Within r2SCAN, O8 Pb1 Se2 Zn1 [R3̄, no. 148] is found to have an energy above hull (E_hull) of 40 meV/atom, an atomization energy per atom of 3.67 eV atom⁻¹, a mass density of 5.97 g cm⁻³ and a DFT+SOC formation energy of -0.966 eV atom⁻¹.
Cl1 I1 Pb1 [Pnma, no. 62] was studied in r2SCAN+rVV10, where its avg. Bader vol. (Pb) equals 23.9 Å^3, its avg. Bader vol. (I) equals 40.5 Å^3 and its avg. Bader vol. (Cl) equals 25.9 Å^3.
Al1 B1 Ni2 O5 [Pbam, no. 55] was studied in r2SCAN+U shifted to the HSE06 gap, where its direct absorption edge (α = 1 μm⁻¹) equals 5.16 eV, its calculated absorption onset relative to the band gap equals 0.34 eV, its direct absorption edge (α = 10 μm⁻¹) equals 5.60 eV, its α_dir(589 nm) equals 0.00 per μm and its ideal solar cell efficiency η (thickness L = 0.5 μm, direct absorption) equals 0.0 %.
An atomically thin sheet of Nb2 Pd1 S4 Se2 [C2/m, no. 12] (1-layer) was studied in r2SCAN+D3(BJ), where its cleaving energy equals 0.44 J m-2.
Within HSE06+SOC, conduction electrons in kesterite Ag₂ZnGeS₄ [I4̄, no. 82] is found to have a peak τ-scaled power factor σS²/τ at 300 K of 1.8 ×10¹⁰ W/(m K² s), a peak τ-scaled power factor σS²/τ at 600 K of 4.9 ×10¹⁰ W/(m K² s) and a peak τ-scaled power factor σS²/τ at 900 K of 8.7 ×10¹⁰ W/(m K² s).
Within r2SCAN, Ag1 Lu3 O6 [P1̄, no. 2] is found to have an electron effective mass mn* (density of states) of 1.9 m₀, a NC (300 K) of 6.6e+19 cm^-3, a CB1–CB2 separation of 4.48 eV, an effective mass (holes) of 1.8 m₀, a hole DOS effective mass of 4.4 m₀ and an effective density of states in the valence band at 300 K of 2.3e+20 cm^-3.
Within MACE-MPA-0 (machine-learned potential), CrB-type NiB ([100]–[010] shear strain: +4.5%) is found to have a lowest Γ-point phonon frequency excluding acoustic modes (imaginary reported as negative) of 197.4 cm⁻¹.
Within HSE06, Ba7 F34 Fe7 [C2/m, no. 12] is found to have a calculated electronic band gap of 0.70 eV.
Cr1 Fe2 Ir3 [Cmmm, no. 65] was studied in r2SCAN, where its nearest-neighbour Fe–Ir distance equals 2.60 Å and its nearest-neighbour Cr–Ir distance equals 2.63 Å.
Within r2SCAN, H1 O6 Sr1 Te1 V1 [P2₁/c, no. 14] is found to have a root-mean-square displacement of hydrogen atoms along a at 298 K of 0.194 Å, a root-mean-square displacement of hydrogen atoms along b at 298 K of 0.142 Å, a √⟨u_c²⟩ of H at 298 K of 0.158 Å, a root-mean-square displacement of tellurium atoms along a at 298 K of 0.090 Å, a root-mean-square displacement of tellurium atoms along b at 298 K of 0.089 Å and a √⟨u_c²⟩ of Te at 298 K of 0.109 Å.
Within r2SCAN with HSE06 band edges, substitutional oxygen on the arsenic site (OAs) in As2 Pt1 Si3 [P1, no. 1] (1a site, fractional coordinates 0.94, 0.56, 0.59, growth limit where the defect forms most readily) is found to have a defect formation energy with EF halfway between the VBM and CBM of 2.50 eV.
A (401) slab of Al2 Sr3 Zn4 [C2/m, no. 12] was studied in PBEsol, where its surface formation energy equals 0.77 J m-2.
NaEuTi2O6 [Pmn21] was studied in r2SCAN, where its E_VBM − E_VBM(opposite spin) equals 0.22 eV and its energy of the other spin channel's band edge above the conduction band minimum equals 2.11 eV.
Ca2 Ni1 Zn2 [Ibam, no. 72] was studied in r2SCAN, where its average Bader charge of Ca equals 1.36 e, its average Bader charge of Ni equals -0.79 e and its average Bader charge of Zn equals -0.96 e.
Within HSE06, Cr1 Cs2 F10 H4 [P2₁/c, no. 14] is found to have a calculated electronic band gap of 3.33 eV.
ordered BeMg₀.₅Zn₂.₅S₄ [Amm2, no. 38] was studied in r2SCAN, where its calculated electronic band gap equals 3.45 eV.
Within HSE06, Fe2 I8 Pd1 [C2/m, no. 12] is found to have a calculated Eg^dir of 1.84 eV and a calculated band gap including spin-orbit coupling of 1.75 eV.
Within HSE06, substitutional beryllium on the molybdenum site (BeMo) in molybdenite (MoS₂) [P6₃/mmc, no. 194] (remark: further charges may be stable) is found to have an E_ZPL (electron capture, initial charge 0) of 1.06 eV, an E_rel (e⁻ capture at q = 0) of 0.03 eV, a luminescence band maximum for radiative capture of an electron by the defect with charge 0 of 1.03 eV and a luminescence band width at 300 K for capture of an electron by the defect with charge 0 of 0.09 eV.
Ca1 Cd1 Mg2 O4 [Cmmm, no. 65] (-1.5% biaxial strain parallel to (001)) was studied in r2SCAN, where its lowest Γ-point phonon frequency excluding acoustic modes (imaginary reported as negative) equals 126.8 cm⁻¹, its orientationally averaged electronic relative permittivity εr,∞ equals 3.687 and its zero-frequency electronic refractive index (directional average) equals 1.920.
Within HSE06, Ca2 Ga3 Si1 Y6 [I4mm, no. 107] is found to have an E_f of -0.39 eV atom⁻¹.
Within r2SCAN+SOC, vacancy-ordered double perovskite Cs₂RuBr₆ is found to have a calculated electronic band gap of 0.00 eV.
Within r2SCAN+rVV10, the 119Sn Mössbauer spectrum of SnS2 [Ibam] is found to have a Sn isomer shift relative to CaSnO₃ or SnO₂ of 1.35 mm/s, a quadrupolar splitting for Sn of 0.61 mm/s, an electric field gradient Vzz at Sn of -6.69 ×10²¹ V/m² and a Sn-site field-gradient asymmetry parameter of 0.82.
A neutral missing strontium atom (VSr) in Ge2 O1 S6 Sr2 Zn1 [P4̄2₁m, no. 113] (Sr-rich) was studied in r2SCAN, where its total magnetic moment change ΔM equals 0.0 μB.
Be2 F5 Rb1 [C2, no. 5] was studied in r2SCAN, where its static relative permittivity equals 4.5.